Calculated properties

1. AgNbS<sub>3</sub> (Cmcm, #63): HSE06 calculated VBM–CBM gap 0.28 eV
2. LaScO<sub>3</sub>/CaZr<sub>0.75</sub>Ti<sub>0.25</sub>O<sub>3</sub> heterojunction (substrate: CaZr<sub>0.75</sub>Ti<sub>0.25</sub>O<sub>3</sub>(001)): a dielectric-dependent hybrid with spin–orbit coupling valence-band offset (LaScO<sub>3</sub> minus CaZr<sub>0.75</sub>Ti<sub>0.25</sub>O<sub>3</sub>) 0.368 eV, calculated energy gap of LaScO<sub>3</sub> 6.21 eV, calculated energy gap of CaZr<sub>0.75</sub>Ti<sub>0.25</sub>O<sub>3</sub> 4.99 eV